Simulation summary

compound	symmetry	case	functional	remark	result
orthorhombic Mg2GeSiN4	Pmn21, orthorhombic	-	r²SCAN	-	field gradient Vzz (Mg) -1.55 ×10²¹ V/m²; field gradient's asymmetry (Mg) 0.29; quadrupole coupling size (Mg) 7.45 MHz; highest NQR line (Mg) 2.20 MHz; field gradient Vzz (Ge) -3.62 ×10²¹ V/m²; field gradient's asymmetry (Ge) 0.66
tetragonal Cu3Sn2Sb	P4/mmm, tetragonal	-	r²SCAN	-	volume 18.6 Å³/atom
trigonal Y3Ga5TiO14	P321, trigonal	-	r²SCAN	-	mean Bader charge (Y) 2.30 e; mean Bader charge (Ga) 1.93 e; mean Bader charge (Ti) 2.35 e; mean Bader charge (O) -1.35 e
cubic HgCd7Te8	F-43m, cubic	antisite Te on the Hg sublattice (Te(Hg))	r2SCAN+rVV10 with HSE06 band edges	further charges may be stable	transition level above valence band (+2/+1) 0.17 eV; transition level below conduction band (+2/+1) 1.11 eV; transition level above valence band (+1/0) 0.40 eV; transition level below conduction band (+1/0) 0.88 eV
monoclinic C4H3BrClN3	P21/c, monoclinic	-	r2SCAN+rVV10	-	electrons per atom (filled shells, C 2p) 2.4; band centre from the valence band top (filled shells, C 2p) -5.98 eV; electrons per atom (filled shells, H 1s) 0.6; band centre from the valence band top (filled shells, H 1s) -7.31 eV; electrons per atom (filled shells, N 2p) 3.8; band centre from the valence band top (filled shells, N 2p) -4.70 eV
cubic MgSc2S4	Fd-3m, cubic	S self-interstitial (S(i))	r2SCAN with HSE06 band edges	-	emission width at 300 K (electron capture at charge +1) 0.41 eV
I-Cu2WS4	I-42m, tetragonal	antisite W on the S sublattice (W(S))	r2SCAN+rVV10 with HSE06 band edges	further charges may be stable	transition level below conduction band (+1/0) 1.24 eV; transition level above valence band (0/-1) 1.72 eV; transition level below conduction band (0/-1) 0.61 eV
monoclinic La2Pt3Al9	C2/c, monoclinic	-	r²SCAN	-	net moment 0.05 μB/atom